Calculated properties

r²SCAN+D4 run on Zn₂GaPN₄ (space group I-4, #82) finished: unit cell volume = 167.7 Å³, number of atoms in the cell = 16, volume per atom = 10.48 Å³
r²SCAN run on CsZn₂InF₆ (space group Fm-3m, #225) finished: unit cell volume = 579.6 Å³, number of atoms in the cell = 40, volume per atom = 14.49 Å³
r²SCAN+D3(BJ) run on HfZr₅S₆ (space group P-62m, #189) finished: unit cell volume (Z = 1) = 233.7 Å³
r²SCAN run on BaPd2Ga2 (space group P21/c) finished: unit cell volume = 459.0 Å³, number of formula units Z = 4
PBEsol run on HgBe₂SeTe₂ (space group C222, #21) finished: unit cell volume = 260.9 Å³, number of atoms in the cell = 12, volume per atom = 21.74 Å³
LDA run on Ba₂Cu₂BiSb (space group P-4m2, #115) finished: unit cell volume (Z = 2) = 330.7 Å³
r²SCAN run on ZrNiGe (space group P2₁/m, #11) finished: unit cell volume = 279.2 Å³, number of formula units Z = 6
PET-OMat-S (machine-learned potential) run on SnPb3STeSe2 (space group Pmm2) finished: unit cell volume = 244.2 Å³, number of atoms in the cell = 8, volume per atom = 30.53 Å³